Simulation summary

At the DFT (LDA) level, Ca2Au3InGa4 (space group P-4m2, No. 115) (remark: doubtful: it includes the strain energy of another functional's geometry) shows a heat of formation of -0.55 eV per atom.